Calculated properties

Formula, Space group, Functional, Absorption of a small sphere in water (400 to 700 nm) [μm²/μm³], Absorption of a small sphere in water (700 to 1350 nm) [μm²/μm³]
tetragonal Co₂YB₂, "I4/mmm, no. 139", r2SCAN, 20, 6.5
Ru2Zn2P, P4/mbm, r2SCAN, 16, 3.5